First-principles data

Formula & Space group & Theory & Remark & Total magnetic moment [μB per formula unit] \\
\hline
PdCd & P4/mmm & r2SCAN+rVV10 & - & 0.00 \\
Co5SiP2 & P-4m2, tetragonal & r2SCAN+rVV10 & - & 0.00 \\
Zn2GaFe3 & P6/mmm, hexagonal & r2SCAN meta-GGA & not the ground state & 0.00 \\
AgNi & Pm-3m & r2SCAN meta-GGA & - & 0.30 \\
Na2FeCdAs2 & P-4m2 & GGA-PBE & another spin order may be lower & 3.57 \\
Li2SO4 & I-42m, tetragonal & GGA-PBEsol & - & 0.00 \\
Au5PtMnFe & Pmm2, orthorhombic & SOGGA & another spin order may be lower & 7.04 \\
BeLa2O4 & Pnma, orthorhombic & r2SCAN meta-GGA & - & 0.00 \\
OsSr3N3 & P63/m, hexagonal & r2SCAN meta-GGA & - & 0.00 \\
CuHgInTe3 & Cm & HSE06 hybrid DFT & - & 0.00 \\
Mn2NaHO2 & Cmc21, orthorhombic & r2SCAN meta-GGA & - & 0.00 \\
ZnNaP & P63/mmc, hexagonal & r2SCAN meta-GGA & - & 0.00 \\
Ni3Ga2Al & Cmmm & GGA-PBEsol & - & 0.00 \\
WGdO4Cl & C2/m, monoclinic & r2SCAN meta-GGA & the magnetic order is undecided & 0.00 \\
Th2AsI2 & R-3m, rhombohedral & GGA-PBE & - & 0.00 \\
AlBe4LiN4 & P2/m, monoclinic & r2SCAN meta-GGA & - & 0.00 \\
IrRe3Si4 & R3, rhombohedral & r2SCAN meta-GGA & - & 0.00 \\
Co3As2O8 & R-3m, rhombohedral & r2SCAN+rVV10 & - & 0.00 \\
wurtzite MnO & P63mc & HSE06 hybrid DFT & - & 0.00 \\
Hf4CoCu & P4/mmm & r2SCAN meta-GGA & - & 1.20 \\
RhAuO2 & R-3m, rhombohedral & r2SCANh & - & 0.00 \\
ZrSCl & P3m1 & r2SCAN+rVV10 & - & 0.00 \\
TiMgCu2Te4 & P-42m, tetragonal & r2SCAN+rVV10 & - & 0.00 \\
MoAu3 & I4/mmm & MS-B86bl & another spin order may be lower & 1.24 \\